DFT results

compound, symmetry, functional, result
TiInF6, No. 2, r2SCAN+U, magnetization 0.10 T
CuCoY2, No. 38, DFT-r2SCAN, magnetization 0.085 T; spin polarization P at the Fermi energy -11 %
Pu2AgLiSe4, No. 10, DFT-r2SCAN, magnetization 0.59 T
C18H16CuNa2O16, No. 2, r2SCAN+rVV10, magnetization 0.024 T
AuScY2O, No. 123, DFT-r2SCAN, magnetization 0.034 T; spin polarization P at the Fermi energy -16 %
Pt8Co2V, No. 12, DFT-r2SCAN, magnetization 0.31 T; spin polarization P at the Fermi energy -36 %
monoclinic potassium ferricyanide, No. 14, DFT-r2SCAN, magnetization 0.040 T
CrMnS4, No. 10, r2SCAN+rVV10, magnetization 0.57 T; spin polarization P at the Fermi energy 73 %
MgCrF6, R-3, r2SCAN+U, magnetization 0.24 T
Nb6VPt, Pm-3, DFT-r2SCAN, magnetization 0.14 T; spin polarization P at the Fermi energy -7 %
MgMnO5As, No. 19, r2SCAN+U, magnetization 0.46 T
Ag3FeO4, I-42m, r2SCAN+U, magnetization 0.30 T; spin polarization P at the Fermi energy 99 %
V4CrMn5, P4/mmm, DFT-r2SCAN, magnetization 0.13 T; spin polarization P at the Fermi energy 14 %
C20H20Cl4CuN14, P-1, r2SCAN+rVV10, magnetization 0.018 T
PuRuB2, Pnma, DFT-r2SCAN, magnetization 1.00 T; spin polarization P at the Fermi energy 65 %
Y2C, P63/mmc, DFT-r2SCAN, magnetization 0.056 T; spin polarization P at the Fermi energy 9 %
Sc3Mg3Co, Fd-3m, DFT-r2SCAN, magnetization 0.045 T; spin polarization P at the Fermi energy 18 %
InScY4, No. 11, DFT-r2SCAN, magnetization 0.097 T; spin polarization P at the Fermi energy -9 %
Ti3Se4, No. 176, DFT-r2SCAN, magnetization 0.004 T; spin polarization P at the Fermi energy -9 %
IrCsHF6, No. 1, DFT-r2SCAN, magnetization 0.078 T
ReMgF6, No. 148, DFT-r2SCAN, magnetization 0.33 T
RhNi7Mg3Y, No. 160, DFT-r2SCAN, magnetization 0.16 T; spin polarization P at the Fermi energy -27 %
VBaO3, No. 221, r2SCAN+U, magnetization 0.19 T; spin polarization P at the Fermi energy 100 %
MoNpTlO6, No. 163, r2SCAN+U, magnetization 0.15 T
UAu2K2Se4, No. 12, r2SCAN+rVV10, magnetization 0.10 T
GaPtMnV, No. 216, DFT-r2SCAN, magnetization 0.24 T; spin polarization P at the Fermi energy 55 %
Gd3CCl3, I4132, DFT-r2SCAN, magnetization 0.007 T; spin polarization P at the Fermi energy 35 %
EuScSb, I4/mmm, r2SCAN+rVV10, magnetization 1.12 T; spin polarization P at the Fermi energy 75 %
CrInCl4, No. 15, r2SCAN+U+rVV10, magnetization 0.22 T
Ba2GdC2O6F3, No. 60, DFT-r2SCAN, magnetization 0.41 T
cubic VPbO3, -, r2SCAN+U, magnetization 0.20 T; spin polarization P at the Fermi energy 100 %
Ba4Pu3MoO12, Im-3m, DFT-r2SCAN, magnetization 0.22 T